crystal; space group; method; remark; result
Al5Co4Ru; P4/mmm; PET-OMat-S (machine-learned potential); -; "cell volume 120.3 Å³; number of atoms in the cell 10"
Rb2SiSb2; Ibam; SOGGA; -; "cell volume 756.0 Å³; number of atoms in the cell 20; volume per atom 37.80 Å³"
Pt2Er3Si3; Cmcm; r2SCAN meta-GGA; -; "cell volume 607.4 Å³; number of atoms in the cell 32"
AlGaIn2O6; Cm; PET-OMAD-S+D3(BJ) (machine-learned potential); -; "cell volume 227.1 Å³; number of formula units Z 2"
Cu5Ta; P-62m; rev-vdW-DF2; -; cell volume (Z = 1) 76.13 Å³
HfBa2S4; Pnma; r²SCAN+rVV10; -; "cell volume (Z = 4) 817.6 Å³; volume per atom 29.20 Å³"
Sn3Si3N8; P-6; r2SCAN meta-GGA; -; "cell volume 183.9 Å³; number of formula units Z 1"
Mn3Fe6CoNi5; Cm; DFT (PBEsol); doubtful; "cell volume 309.4 Å³; number of formula units Z 2"
rubidium hexafluoroantimonate; R-3; r²SCAN+rVV10; -; cell volume (hexagonal axes, Z = 3) 368.2 Å³
ThRaAs2; R-3m; r²SCAN+rVV10; -; cell volume (hexagonal axes, Z = 3) 395.3 Å³
IrLaGe; P4/nmm; PET-OMat-S (machine-learned potential); -; cell volume (Z = 2) 134.6 Å³
HfNbC2; R-3m; r2SCAN meta-GGA; -; "cell volume (hexagonal axes) 141.8 Å³; number of formula units Z 3; volume per atom 11.82 Å³"
CrLa2CaO6; P-1; r²SCAN+U; -; "cell volume 131.6 Å³; number of atoms in the cell 10"
Mo2CrSi; Ama2; HSE06 hybrid DFT; -; "cell volume (Z = 4) 213.4 Å³; volume per atom 13.34 Å³"
V3Ta3Ti2; Immm; PET-OMat-S (machine-learned potential); -; "cell volume 259.3 Å³; number of atoms in the cell 16"
TlAu2Y; Fm-3m; DFT-LDA; -; "cell volume (16 atoms) 325.9 Å³; volume per atom 20.37 Å³"
MnP-type PtGe; Pnma; DFT (PBE); -; "cell volume 135.3 Å³; number of atoms in the cell 8"
MnMoV6; Cmmm; SevenNet-0 (machine-learned potential); -; "cell volume (Z = 2) 214.4 Å³; volume per atom 13.40 Å³"
WTaN2; Imm2; DFT (PBE); -; cell volume (8 atoms) 85.15 Å³
Cu3AsO2Se2; C2; r²SCAN+D3(BJ)-ATM; -; "cell volume (16 atoms) 252.5 Å³; volume per atom 15.78 Å³"
K2Li2SnSe4; C2/m; rev-vdW-DF2; -; cell volume (18 atoms) 456.2 Å³
TaNb2Ru2N5; P3m1; optB88-vdW; -; cell volume (Z = 1) 108.0 Å³
Ti3ZrSi4; Pm; DFT (PBEsol); -; cell volume (8 atoms) 122.1 Å³
MgCd2ZnS4; R3m; r2SCAN meta-GGA; -; cell volume (hexagonal axes, 24 atoms) 556.9 Å³